Calculated properties

La2Cu2Zn3 [C2/m] by r²SCAN -> energy above the convex hull 36 meV atom⁻¹, crystal binding energy relative to isolated atoms 3.15 eV per atom, D(E_F) 0.63 per eV per atom, bare Sommerfeld coefficient 10.36 mJ/(mol K²), calculated density 7.21 g/cm³
Mg2Rh5ZnAs2 [P4/mbm] by r²SCAN -> energy above the convex hull 79 meV atom⁻¹, crystal binding energy relative to isolated atoms 4.29 eV per atom, D(E_F) 0.27 per eV per atom, bare Sommerfeld coefficient 6.5 mJ/(mol K²), calculated density 8.50 g/cm³
tetragonal TiCuAl2 [P4/mmm, No. 123], at the lattice parameters of TiPtAl2 by PBEsol+DMFT -> electronic specific-heat coefficient γ 7.172 mJ/(mol K²)
orthorhombic AuGaBi3 [Ima2, No. 46] by r2SCAN+rVV10 -> energy above the convex hull 133 meV atom⁻¹, crystal binding energy relative to isolated atoms 2.85 eV per atom, D(E_F) 0.29 per eV per atom, bare Sommerfeld coefficient 3.40 mJ/(mol K²), calculated density 10.65 g/cm³, formation energy per atom including spin-orbit coupling 0.057 eV per atom
trigonal SrTiIrO6 [P312, No. 149] by r²SCAN -> C_v(50 K) 33.3 J/(mol K), C_v(100 K) 75.6 J/(mol K), C_v(200 K) 136.8 J/(mol K), C_v(298 K) 171.0 J/(mol K), C_v(600 K) 207.9 J/(mol K), C_v(1000 K) 217.8 J/(mol K)
hexagonal Ni2PTe2 [P6_3/mmc, No. 194], two-dimensional crystal, 2L by PBEsol+DMFT -> electronic specific-heat coefficient γ 7.005 mJ/(mol K²)
tetragonal Ba2Zn4InSn3 [P-4m2, No. 115] by r²SCAN -> energy above the convex hull 0.0 meV atom⁻¹, crystal binding energy relative to isolated atoms 2.68 eV per atom, D(E_F) 0.27 per eV per atom, bare Sommerfeld coefficient 6.3 mJ/(mol K²), calculated density 6.58 g/cm³, formation energy per atom including spin-orbit coupling -0.468 eV per atom
Al6PAs4Sb [Pmm2] by PET-OMAD-S (machine-learned potential) -> wavenumber of the lowest-lying optical phonon at the Brillouin zone centre (negative if imaginary) 53.90 cm-1, direction-averaged CLTE at 300 K 2.880 ×10⁻⁶ K⁻¹, macroscopic Grüneisen parameter at 300 K 0.367, molar heat capacity at constant pressure and 300 K 264.8 J/(mol K), standard entropy at 298.15 K 346.7 J/(mol K)
cubic Mg3Ni20P6 [Fm-3m, No. 225] by r²SCAN -> phonon entropy at 50 K 49 J/(mol K), phonon entropy at 100 K 209 J/(mol K), phonon entropy at 200 K 525 J/(mol K), phonon entropy at 298 K 768 J/(mol K), phonon entropy at 600 K 1241 J/(mol K), phonon entropy at 1000 K 1604 J/(mol K)
tetragonal Mg2Zr2Zn [I4/mmm, No. 139] by r²SCAN -> energy above the convex hull 28 meV atom⁻¹, crystal binding energy relative to isolated atoms 3.36 eV per atom, D(E_F) 0.59 per eV per atom, bare Sommerfeld coefficient 7.00 mJ/(mol K²), calculated density 4.77 g/cm³
orthorhombic Pb(OH)Cl [Pnma, No. 62] by r²SCAN -> phonon entropy at 50 K 24.4 J/(mol K), phonon entropy at 100 K 53.2 J/(mol K), phonon entropy at 200 K 95.2 J/(mol K), phonon entropy at 298 K 124.4 J/(mol K), phonon entropy at 600 K 182.8 J/(mol K), phonon entropy at 1000 K 228.4 J/(mol K)
tetragonal Ba8Bi4O3 [I4/mmm, No. 139] by r2SCAN+rVV10 -> energy above the convex hull 96 meV atom⁻¹, crystal binding energy relative to isolated atoms 4.22 eV per atom, D(E_F) 0.67 per eV per atom, bare Sommerfeld coefficient 23.9 mJ/(mol K²), calculated density 6.27 g/cm³, formation energy per atom including spin-orbit coupling -1.814 eV per atom